Computed values

Q: What does r2SCAN give for BiCu7O12 (space group Im-3)?
A: The energy above hull is 29 meV/atom, the cohesive energy is 3.87 eV/atom, the density is 7.30 g/cm³ and the formation energy with spin-orbit coupling is -0.665 eV/atom.

Task: estimate the TM result for Fe4Al3Si (space group P4/mmm).
Answer: density of states within about 0.4 eV of the Fermi level 0.949 states/eV per atom, spin polarisation near the Fermi level -48.59 % and largest spin moment on one atom 0.678 μB

Q: What does TASK give for Cd3ZnTe2S2 (space group Pmm2)?
A: The mean electron mass is 0.17 electron masses.

Q: What does r2SCAN+U give for ZnMnF6 (space group P-31c)?
A: The nearest neighbours (Mn–F) is 1.81 Å and the nearest neighbours (Zn–F) is 2.02 Å.

Q: What does r2SCAN+SOC give for Zr2Ni2GaBi (space group I-42d) (remark: The undoped crystal's own electrons and holes change the coefficient by 10 μV/K or more up to 10¹⁹ per cm³ at 600 K and up to 10²⁰ at 900 K, and the second set's often at heavier doping and lower temperature too. Those values, of which some even have their sign reversed, hang on the gap, and on giving electrons and holes the same relaxation time. HSE06 gives these bands a gap of 0.60 eV)?
A: The undoped Seebeck coefficient (300 K) is -328 μV/K, the undoped Seebeck coefficient (600 K) is -210 μV/K and the undoped Seebeck coefficient (900 K) is -202 μV/K.

Task: estimate the r2SCAN with HSE06 band edges result for a native Ga interstitial (Ga_i) in Ga4TiO8 (space group C2/m) (at the chemical potential limit most favorable to the defect) (remark: further charges may be stable).
Answer: formation energy with Fermi level in mid gap -1.61 eV

Q: What does PBEsol give for ZrSn2O6 (space group P-31m)?
A: The static permittivity is 19.3.

Task: estimate the r2SCAN+rVV10 result for a cubic hafnium oxide (110)/calcium oxide (100) stack.
Answer: work of separation 1.94 J/m², shortest distance across 2.24 Å and interface dipole 1.98 eV

Q: What does r2SCAN give for Zr2TiSi2 (space group P4/mbm)?
A: The states at the Fermi level per eV per atom of its element (Zr 4d) is 0.44, the states at the Fermi level per eV per atom of its element (Ti 3d) is 0.72 and the states at the Fermi level per eV per atom of its element (Si 3p) is 0.067.

Task: estimate the r2SCAN result for V5Se4S4 (space group C2/m).
Answer: energy of formation -1.09 eV per atom

Task: estimate the r2SCAN result for MnAl2 (space group P4/mmm).
Answer: largest atomic moment 2.52 μB, magnetisation 0.00 T, size of the spin polarisation at Fermi level 0.00 % and lead of parallel spins over the best other order -27 meV per magnetic atom

Q: What does PBEsol give for La2AlInO6 (space group R-3)?
A: The lowest optical phonon at the zone centre (negative if imaginary) is 38.76 cm⁻¹.

Task: estimate the r2SCAN result for Sr2CeCu2S5 (space group C2/m).
Answer: mean electron mass 20.00 electron masses

Task: estimate the r2SCAN result for HfTiCuAu (space group P4mm).
Answer: states at the Fermi level per eV per atom of its element (Hf 5d) 0.56, states at the Fermi level per eV per atom of its element (Ti 3d) 0.78, states at the Fermi level per eV per atom of its element (Cu 3d) 0.046 and states at the Fermi level per eV per atom of its element (Au 5d) 0.052

Q: What does r2SCAN give for BaTiIr (space group P4/nmm)?
A: The states at Fermi level with spin-orbit coupling is 1.26 per eV per atom.

Task: estimate the r2SCAN result for Ca3Au9Sb2 (space group Immm).
Answer: absorption of a small sphere in water (400 to 700 nm) 22 μm²/μm³ and absorption of a small sphere in water (700 to 1350 nm) 4.4 μm²/μm³

Task: estimate the PET-OMat-S (machine-learned potential) result for ZrNbZn6 (space group P4/mmm) (remark: without LO-TO splitting).
Answer: top optical phonon 221 cm⁻¹

Task: estimate the r2SCAN result for pyrite-type PtP2 (space group Pa-3).
Answer: bulk modulus 192 GPa

Q: What does r2SCAN+rVV10 give for glassy Ge17S50Sb33 (remark: a learned potential made the glass)?
A: The mean Born charge (Ge) is 2.39 e, the mean Born charge (S) is -1.97 e and the mean Born charge (Sb) is 1.79 e.

Q: What does r2SCAN+rVV10 shifted to the HSE06 gap give for C10H20CuN2O4 (space group P1)?
A: The refractive index at 589 nm (at 42° from c) is 1.55, the refractive index at 589 nm (at 40° from b) is 1.60 and the refractive index at 589 nm (at 34° from a) is 1.70.

Task: estimate the r2SCAN+rVV10 result for BaAs3 (space group C2/m).
Answer: states at the Fermi level 0.058 per eV per atom

Q: What does PBEsol give for KNb3O6F3 (space group C2)?
A: The net moment is 0.00 μB per atom.

Q: What does HSE06+D3(BJ) give for C52H32N6 (space group P-1) (external pressure of 1 GPa) (remark: doubtful: the cell isn't fully relaxed)?
A: The calculated band gap is 2.30 eV.

Q: What does r2SCAN+rVV10 give for P21/c TaON(100) on Ia-3 Lu2O3(100)?
A: The work of separation is 1.83 J/m², the shortest distance across is 1.84 Å and the interface dipole is 0.231 eV.